Calculated properties

## Ga2AlB2As5 [No. 1]
r2SCAN results
cell volume: 377.0 Å³
number of formula units Z: 2

## ilmenite-type lithium tantalate
r2SCAN results
cell volume (hexagonal axes, 30 atoms): 335.7 Å³

## Nb2WMo [No. 12]
PET-MAD-S 1.6 (machine-learned potential) results
cell volume: 134.8 Å³
number of formula units Z: 2

## α-YSF [P4/nmm]
LDA results
cell volume: 91.18 Å³
number of formula units Z: 2
volume per atom: 15.20 Å³